Simulation summary

According to PBEsol, MnP (P63/mmc) (remark: not the ground state) has a total magnetic moment per formula unit of 1.12 μB.
According to HSEsol, TiHf2VO8 (C222) (remark: another spin order may be lower) has a total magnetic moment per formula unit of 1.00 μB.
At the optB86b-vdW level, I8 Pt1 Te1 (No. 5) shows a total magnetic moment per formula unit of 0.00 μB.
At the HSE06 level, O1 Se1 Zn2 (No. 122) shows a total magnetic moment per formula unit of 0.00 μB.
At the r2SCAN level, Cu1 Fe2 Pd1 Te8 (No. 12) (remark: another spin order may be lower) shows a total magnetic moment per formula unit of 2.44 μB.
At the rev-vdW-DF2 level, B1 Fe2 O12 P3 (No. 176) (remark: in its own antiferromagnetic order) shows a total magnetic moment per formula unit of 0.00 μB.
According to r2SCAN+rVV10, Pd1 Te1 Y1 (No. 216) has a total magnetic moment per formula unit of 0.00 μB.
At the r2SCAN level, Ca3 N7 P3 (No. 9) shows a total magnetic moment per formula unit of 0.00 μB.